r2SCAN run on SrCu2BS4 (I-42m) finished: average Bader volume per Sr atom = 17.1 Å3, average Bader volume per Cu atom = 13.8 Å3, average Bader volume per B atom = 3.6 Å3, average Bader volume per S atom = 22.9 Å3